Computed values

- BeHg6Se5Te2 (R3m): DFT-HSE06 cell volume (hexagonal axes) 1227 Å³, number of formula units Z 3